First-principles data

orthominasragrite (VO(SO₄)·5H₂O) by r2SCAN+U+rVV10 shifted to the HSE06 gap -> photon energy hν at the 1 per micron onset of direct absorption 6.09 eV, theoretical E_onset − Eg 1.20 eV, photon energy hν at the 10 per micron onset of direct absorption 6.69 eV, α_dir(589 nm) 0.00 per μm, theoretical maximum power conversion efficiency of a 0.5 μm thick solar cell from direct absorption 0.0 %